Computed values

C15 NaPt<sub>2</sub> by DFT (r2SCAN) -> interband ε<sub>2</sub> at 3 eV 9.2, interband ε<sub>2</sub> at 5 eV 3.4
BaCu<sub>2</sub>SnS<sub>4</sub> [I222, No. 23], under an applied pressure of 1 GPa by hybrid DFT (HSE06) -> maximum distance from Ba to its first-shell neighbors 3.275 Å, (V − V<sub>0</sub>)/V<sub>0</sub> -3.450 %